According to r2SCAN with HSE06 band edges, a crystalline Zr gate on a-Al$_{2}$O$_{3}$, with 7 interfacial O atoms per nm² (remark: a learned potential made the glass; doubtful) has a p-type Schottky barrier of 4.758 eV.